Simulation summary

B₃Ir₂ [#194] was studied in r2SCAN, where its cell volume V (10 atoms) equals 101.5 Å³ and its volume per atom equals 10.15 Å³. Within HSE06, In₂N₈Sc₃Y₃ [#10] is found to have a cell volume V (16 atoms) of 205.3 Å³ and a volume per atom of 12.83 Å³. CuGaInPt [#216] was studied in LDA, where its cell volume V (16 atoms) equals 241.7 Å³. Within rVV10, MoReS₃Te [#31] is found to have a cell volume V of 242.1 Å³ and a number of atoms in the cell of 12. HgPuS₄Tl₂ [#10] was studied in r2SCAN+rVV10, where its cell volume V (Z = 1) equals 201.4 Å³. Within PBE, Mg2CdZnSe4 [P4mm] is found to have a cell volume V (8 atoms) of 170.8 Å³. Sn2AlTaO6 [P4/mmm] was studied in SevenNet-l3i5 (machine-learned potential), where its cell volume V (Z = 1) equals 123.8 Å³. AgCl₆Nb [#146] was studied in vdW-DF-cx, where its cell volume V (hexagonal axes, 24 atoms) equals 607.0 Å³ and its volume per atom equals 25.29 Å³.